Simulation summary

Task: estimate the r2SCAN result for GeMn₄SiV₂ (P4/mmm).
Answer: conventional cell volume (8 atoms) 91.51 Å³ and volume per atom 11.44 Å³

Q: What does PBE+D3(BJ) give for Ga₂Se₃TeTl₂ (P3m1)?
A: The conventional cell volume (8 atoms) is 227.9 Å³.